DFT results

Task: estimate the HSE result for Ta5Ru3 (Cmmm).
Answer: volume 16 Å^3/atom

Task: estimate the GW (G0W0 from r²SCAN) result for beta-yttrium disilicate.
Answer: computed minimum direct energy gap 7.64 eV, spectral weight of the quasiparticle peak at the VBM 0.80, CBM quasiparticle weight Z 0.86, computed fundamental gap including spin–orbit effects 7.64 eV and computed lowest direct energy gap with spin–orbit effects 7.64 eV

Task: estimate the r²SCAN result for Ge2SnSiP4 (I-4).
Answer: formation energy 0.2 eV per atom

Q: What does r²SCAN give for V13Al3 (Amm2)?
A: The electronic density of states at the Fermi level N(EF) is 0.96 per eV per atom.

Task: estimate the GGA-PBEsol result for TbTlSe2 (R-3m).
Answer: volume 28 Å^3/atom

Task: estimate the r²SCAN with HSE06 band edges result for chlorine at the sulfur position in monoclinic SrB2S4 (P21/c, monoclinic) (site 4e at 0.27 0.01 0.86) (remark: further charges may be stable).
Answer: no-phonon line energy for hole trapping by the defect in charge state -1 1.99 eV, dFC (hole capture, initial charge state -1) 1.21 eV, mean phonon energy of the q → q + 1 hole-capture transition with q = -1 41 meV, classical nonradiative hole-trapping barrier (defect charge -1 before capture) 0.13 eV, free-to-bound emission peak (radiative hole capture, initial q = -1) 0.79 eV and free-to-bound emission linewidth at room temperature (hole capture in charge state -1) 0.64 eV

Task: estimate the r²SCAN result for tetragonal lanthanum nickel borocarbide (I4/mmm, tetragonal).
Answer: average second-order on-site IFC of La atoms 149 N/m, average second-order on-site IFC of Ni atoms 132 N/m, average second-order on-site IFC of B atoms 219 N/m and average second-order on-site IFC of C atoms 342 N/m

Task: estimate the r²SCAN result for monoclinic La6Ru2Zn (C2/m, monoclinic).
Answer: La 5d contribution to N(EF) in states per eV per La atom 0.89, La 4f contribution to N(EF) in states per eV per La atom 0.083, Ru 4d contribution to N(EF) in states per eV per Ru atom 0.40 and Zn 3d contribution to N(EF) in states per eV per Zn atom 0.011